Simulation summary

crystal & symmetry & method & phonon contribution to the entropy (T = 50 K) [J/(mol K)] & phonon contribution to the entropy (T = 100 K) [J/(mol K)] & phonon contribution to the entropy (T = 200 K) [J/(mol K)] & phonon contribution to the entropy (T = 298 K) [J/(mol K)] & phonon contribution to the entropy (T = 600 K) [J/(mol K)] & phonon contribution to the entropy (T = 1000 K) [J/(mol K)] \\
\hline
CsFe$_{2}$F$_{6}$ & Pnma, #62 & r2SCAN+U & 34.2 & 90.0 & 188.1 & 261.0 & 405.9 & 517.5 \\
Nd2Cu2O5 & Pbam & r²SCAN & 15.3 & 56.7 & 143.1 & 211.5 & 352.8 & 464.4 \\
alpha-Sr$_{2}$Cu(BO$_{3}$)$_{2}$ & - & r²SCAN & 15 & 56 & 140 & 208 & 358 & 485 \\
ordered Mg$_{0.5}$Cd$_{0.5}$S & Cm, #8 & r²SCAN & 8.4 & 21.4 & 44.6 & 61.6 & 94.6 & 119.6 \\
HgGa$_{4}$Sb$_{4}$Te & R3m, #160 & r2SCAN+rVV10 & 81 & 179 & 322 & 415 & 586 & 712 \\
NaNdO2 & I41/amd & r²SCAN & 8.4 & 28.0 & 69.2 & 101.2 & 165.6 & 215.6 \\
Ba$_{3}$Sc$_{2}$O$_{5}$F$_{2}$ & I4/mmm, #139 & r²SCAN & 30 & 98 & 224 & 319 & 511 & 660 \\
YPtIn & P$\bar{6}$2m, #189 & r²SCAN & 18.6 & 52.2 & 97.8 & 126.6 & 178.2 & 216.3 \\